First-principles data

crystal & symmetry & method & result \\
\hline
NiAlF5 & C2/m, monoclinic & DFT-PBEsol & highest spin moment of any atom 1.636 Bohr magnetons \\
BaRe2O8 & I-4m2, tetragonal & DFT-r2SCAN & calculated bandgap energy 4.5 eV \\